First-principles data

| compound | space group | functional | largest longitudinal e [C/m²] | largest longitudinal d [pC/N] | largest shear d [pC/N] | size of hydrostatic d [pC/N] | largest longitudinal g [mV m/N] | largest thickness coupling k2 [%] |
|---|---|---|---|---|---|---|---|---|
| Ba2SnOF6 | Cc | r2SCAN | 0.22 | 3.7 | 6.7 | 1.7 | 43.1 | 0.6 |
| Gd3Y13O24 | C2 | r2SCAN and HSE06 | 0.02 | 0.1 | 0.1 | 0.1 | 0.8 | 0.0 |
| 3C-carborundum | F-43m | r2SCAN | 0.11 | 0.2 | 0.4 | 0.0 | 2.4 | 0.0 |
| Al9CrO12(BO3)2 | P1 | r2SCAN+U and HSE06 | 0.14 | 0.9 | 1.9 | 0.0 | 15.2 | 0.1 |
| AgZnGaTe3 | Cm | r2SCAN+rVV10 and r2SCAN | 0.11 | 2.2 | 5.0 | 0.7 | 20.8 | 0.1 |
| Zn4OS3 | P-43m | r2SCAN | 0.31 | 3.1 | 5.3 | 0.0 | 36.2 | 0.7 |
| Ca2Mo3O8 | P63mc | r2SCAN+U and HSE06 | 0.33 | 5.3 | 7.8 | 1.7 | 75.5 | 1.3 |
| CuGaSiSe4 | I-4 | r2SCAN | 0.07 | 1.1 | 4.4 | 0.0 | 12.9 | 0.1 |
| CuAuAl2O4 | P-6m2 | r2SCAN | 0.05 | 0.2 | 0.5 | 0.0 | 2.2 | 0.0 |
| Ti2Pd2GaSb | I-42d | r2SCAN | 0.06 | 0.5 | 1.6 | 0.0 | 1.9 | 0.0 |
| Rb2LiAsO4 | Cmc2_1 | r2SCAN | 0.06 | 2.7 | 6.2 | 0.1 | 41.0 | 0.1 |
| SrAg2SnSe3S | P1 | r2SCAN+rVV10 and r2SCAN | 0.38 | 15.8 | 25.4 | 4.0 | 97.4 | 1.4 |
| SrAu2F8 (strontium gold fluoride) | I422 | r2SCAN | 0.00 | 0.0 | 0.9 | 0.0 | 0.0 | 0.0 |